Computed values

| Crystal | Symmetry | Theory | Remark | Magnetic moment [μB per formula unit] |
|---|---|---|---|---|
| rhombohedral CdNiO8Pd3 | R-3m | r2SCAN+U | - | 0.00 |
| hexagonal B4HfSiTa2 | P-6m2 | GGA-PBEsol | - | 0.00 |
| MnFe2ZnN | P4/mmm | optB88-vdW | another spin order may be lower | 4.08 |
| hexagonal C6PtTh | P6/mmm | r2SCAN+rVV10 | - | 0.00 |
| monoclinic Pt2Se8SnV | P2/m | rVV10 | another spin order may be lower | 1.29 |
| triclinic O16PdPo7 | P-1 | r²SCAN | - | 0.00 |
| rhombohedral Mg3N11Zr8 | R-3m | r²SCAN | - | 0.00 |
| Mn2GaAl | Pmmm | r²SCAN | - | 0.00 |
| tetragonal Ba2CoCu2O2Se2 | I4/mmm | GGA-PBEsol | another spin order may be lower | 2.07 |
| orthorhombic CuLa5MgPt | Amm2 | GGA-PBE | - | 0.00 |
| GaIrO4 | Cmmm | r²SCAN | - | 0.00 |
| tetragonal CaCoP2Rh | I-4m2 | BLYP | other calculations of this phase find no net moment | 0.56 |
| rhombohedral CuGaInO4 | R3m | rVV10 | - | 1.02 |
| gadolinium aluminum garnet (Al5Gd3O12) | - | r²SCAN | the magnetic order is undecided | 0.00 |
| V2Mn3Ru3 | R3m | r²SCAN | - | 6.84 |
| hexagonal Fe3Rh | P-6m2 | r²SCAN | - | 0.00 |
| orthorhombic N3TiY2 | Immm | r²SCAN | - | 0.00 |
| monoclinic ZnI2·H2O | P21 | r²SCAN | - | 0.00 |
| cubic CoIn4Ni3 | Im-3m | PBEsol+SOC | another spin order may be lower | 1.15 |
| HoTiGe | P4/nmm | HSE12 | - | 5.30 |
| tetragonal Ce4F4Se3Te | I4mm | GGA-PBEsol | another spin order may be lower | 3.86 |
| Mo2Rh | P21/m | r²SCAN | - | 0.00 |
| Zn37Mn2PtTe40 | Pm | r2SCAN+rVV10 | - | 0.00 |
| tetragonal Cl4LiTi | I-4m2 | r2SCAN+U | - | 0.00 |